DFT results

compound  space group  system  theory  remark  work function Φ [eV]
hexagonal Mn3Ge(30-31) surface  -  -  r²SCAN  -  4.26
K1 Mo3 Te3(10-10) surface  No. 176  terminated by Te over K, Te and Mo  r2SCAN+rVV10  -  3.27
CoRu7  P-6m2  (10-10) surface, ending in CoRu over 2 Ru  r²SCAN  -  4.87
In3 Mg2 Sn3(010) surface  No. 47  terminated by a half layer of Mg2Sn2 over In3Sn  r²SCAN  -  3.83
Cu2 In4 Sr3(110) surface  No. 12  thickness t = 17.2 Å  AM05  doubtful: the cells may differ in a second way, such as a distortion that only some of them made, so their differences needn't come from the stated change  2.48
B2 C1 Ni2 Tb1(001) surface  No. 139  terminated by B over 2 Ni  r²SCAN  -  5.58
Pd2 Ru1 Ta1(100) surface  No. 123  terminated by RuPd over TaPd  r²SCAN  -  4.53
Al3 Zn5(010) surface  No. 65  terminated by Zn3Al over Zn2Al2  r²SCAN  -  4.54
Ag1 As3 Ge2(110) surface  No. 9  terminated by As over Ag  r²SCAN  -  4.61
Nb1 Se2 Sn1(0001) surface  No. 194  terminated by Se over Nb  r²SCAN  -  5.58
Hf2 N3 Y2(201) surface  No. 12  -  r²SCAN  -  3.24
B5 Th1 Y1(100) surface  No. 14  -  r²SCAN  -  4.63
K2MnO4  Pnma  (102) surface  r²SCAN  -  3.64
Fe8Pt  I4/mmm  (101) surface  r²SCAN  -  4.06
Ge1 Pt1 Zr1(001) surface  No. 62  thickness t = 7.7 Å  r²SCAN  -  4.02
As4 Ba3 Cu4(10-1) surface  No. 12  -  r²SCAN  -  2.34
Ni6 W1 Zn1(111) surface  No. 123  ISPIN = 1  r²SCAN  -  4.79
Ca1 In5 O8(111) surface  No. 216  terminated by a half layer of In over Ca  r²SCAN  -  4.42
Ba3 Nb16 O23(010) surface  No. 65  -  r²SCAN  -  2.45
Ca6 N1 Zn2(211) surface  No. 225  -  r²SCAN  -  2.98
Co9 Th1 Zr2(01-18) surface  No. 166  -  r²SCAN  -  3.99
Ir2 Y3(101) surface  No. 140  terminated by Ir over YIr  r²SCAN  -  3.28
Au2 Ho2 Sn1(101) surface  No. 136  terminated by Au over Ho  r²SCAN  -  3.65
Nb4Au  C2/m  (001) surface, 5.4 Å film  r2SCAN+rVV10  -  3.83